At the DFT-r2SCAN level, orthorhombic AuSn3As2 (Immm, No. 71) shows an E_hull of 44 meV per atom, a cohesive energy of 3.21 eV per atom, a total density of states (TDOS) at EF of 0.43 per eV per atom, an unrenormalized Sommerfeld coefficient γ0 of 6.06 mJ/(mol K²), a calculated density of 8.28 g/cc and a heat of formation with spin-orbit effects included of -0.049 eV per atom. According to r²SCAN+rVV10, monoclinic Sr5As2P6 (C2/m, No. 12) has a S_vib(50 K) of 46 J/(mol K), a S_vib(100 K) of 143 J/(mol K), a S_vib(200 K) of 306 J/(mol K), a S_vib(298 K) of 419 J/(mol K), a S_vib(600 K) of 636 J/(mol K) and a S_vib(1000 K) of 798 J/(mol K). At the DFT-r2SCAN level, La6SnGe2 (Immm) shows an E_hull of 68 meV per atom, a cohesive energy of 4.55 eV per atom, a total density of states (TDOS) at EF of 0.73 per eV per atom, an unrenormalized Sommerfeld coefficient γ0 of 15.57 mJ/(mol K²), a calculated density of 6.39 g/cc and a heat of formation with spin-orbit effects included of -0.703 eV per atom. At the r²SCAN+rVV10 level, amorphous 86.4ZrO2–13.6Al2O3 (mol%) (remark: a learned potential made the glass) shows a phonon entropy at 300 K of 2.10 k_B per atom and a zero-point energy of 73.0 meV per atom. According to DFT-r2SCAN, cubic HfW2O8 (P2_13, No. 198) has a S_vib(50 K) of 33 J/(mol K), a S_vib(100 K) of 87 J/(mol K), a S_vib(200 K) of 185 J/(mol K), a S_vib(298 K) of 260 J/(mol K), a S_vib(600 K) of 419 J/(mol K) and a S_vib(1000 K) of 551 J/(mol K). According to r²SCAN+rVV10, CuSBr (P-3m1) has an E_hull of 12 meV per atom, a cohesive energy of 3.20 eV per atom, a total density of states (TDOS) at EF of 0.30 per eV per atom, an unrenormalized Sommerfeld coefficient γ0 of 2.13 mJ/(mol K²) and a calculated density of 4.86 g/cc. At the DFT-r2SCAN level, MnP2 (Pnnm) shows an E_hull of 46 meV per atom, a cohesive energy of 3.73 eV per atom, a total density of states (TDOS) at EF of 0.31 per eV per atom, an unrenormalized Sommerfeld coefficient γ0 of 2.22 mJ/(mol K²) and a calculated density of 4.77 g/cc. At the DFT-r2SCAN level, LaCoIr2Ga4 (R-3m) shows an E_hull of 89 meV per atom, a cohesive energy of 4.84 eV per atom, a total density of states (TDOS) at EF of 0.46 per eV per atom, an unrenormalized Sommerfeld coefficient γ0 of 8.72 mJ/(mol K²), a calculated density of 10.52 g/cc and a heat of formation with spin-orbit effects included of -0.550 eV per atom.